First-principles data

| compound | symmetry | method | result |
|---|---|---|---|
| La2CuGa3 | Fmmm | DFT (r2SCAN) | per-atom electron population of the occupied Ga(4s) states 1.1; DOS-weighted average of E − EF over occupied Ga 4s states -6.28 eV; per-atom electron population of the occupied Ga(4p) states 2.3; DOS-weighted average of E − EF over occupied Ga 4p states -1.94 eV |
| CaLaGa2 | Fm-3m, no. 225 | DFT (r2SCAN) | per-atom electron population of the occupied La(5d) states 2.4; DOS-weighted average of E − EF over occupied La 5d states -2.29 eV; per-atom electron population of the occupied La(4f) states 0.2; DOS-weighted average of E − EF over occupied La 4f states -0.87 eV; per-atom electron population of the occupied Ga(4s) states 1.4; DOS-weighted average of E − EF over occupied Ga 4s states -5.95 eV |